First-principles data

Within r²SCANh, B1 NaBr (geometry from r2SCAN plus rVV10 nonlocal correlation) is found to have a calculated minimum direct band gap of 5.70 eV. In experiments on NaBr (Fm-3m), the band gap is 7.5 eV (rock-salt, approximate).
Within BLYP, BaTiH4 [R-3m] is found to have a near-Fermi-level density of states (DOS, window half-width ≈ 0.2 eV) of 0.547 states/eV per atom.
Within r2SCAN, a neutral vacant Ti site (VTi) in orthorhombic perovskite BaTiO3 (Ti-rich conditions) is found to have a formation energy E_f of 13.51 eV.
Ta2B [I4/mcm] was studied in r2SCAN, where its shear modulus μ equals 193 GPa, its Young's modulus equals 465 GPa, its Poisson ratio equals 0.20, its crystal density equals 15.2 g/cc, its bulk modulus equals 261 GPa and its universal anisotropy equals 0.06. When it is measured, the density is 15.16 g/cm³ (X-ray).
F-43m CdS(110) on I-42d AgInSe2(110) was studied in r²SCAN+rVV10 with HSE06 band edges (remark: not checked against measurements), where its band offset VBM(CdS) − VBM(AgInSe2) equals -0.95 eV and its band offset CBM(CdS) − CBM(AgInSe2) equals 0.28 eV.
Within RPBE, a (001)-oriented surface of tetragonal CuAuSn [I4/mmm] is found to have a H adsorption energy (RPBE) of 0.44 eV, an O adsorption energy (RPBE) of 1.81 eV and a hydrogen adsorption energy minus oxygen adsorption energy calculated with the RPBE functional of -1.38 eV.
cubic Si(110) with a tetragonal ScVO4(101) overlayer was studied in r²SCAN+rVV10, where its W_sep equals 1.12 J m-2, its shortest interfacial contact distance equals 1.72 angstrom and its interfacial dipole equals -1.16 eV.
Within r²SCAN+rVV10, amorphous 67SiO2–33BaO (mol%) (remark: a learned potential made the glass) is found to have an average Born effective charge of Ba of 2.62 e, an average Born effective charge of O of -1.79 e and an average Born effective charge of Si of 3.15 e.